Computed values

Within AMSET without the carriers' screening of phonons (r²SCAN's bands fitted to HSE06's, with spin-orbit coupling), CuZnGaSe3 (space group #8) (temperature: 600, bands: hse06, carriers: electrons, doping: 19) is found to have a Seebeck coefficient calculated with AMSET at 600 K and an electron concentration of 10¹⁹ cm⁻³ of -151 μV K⁻¹, an AMSET-calculated power factor (PF) at 600 K, maximised over electron concentration of 6.6 μW/(cm K²), a (S²σ)_max along the best-performing axis (n-type, T = 600 K, AMSET) of 7.7 μW/(cm K²), a ratio of the maximum n-type power factor along the best axis to the worst-axis power factor at the same carrier concentration (AMSET, 600 K) of 1.4 and a zT_max (n-type, 600 K, assumed κ_lat) of 0.32.
RuPt8 (space group #139) was studied in r2SCAN meta-GGA, where its K0 equals 258 GPa.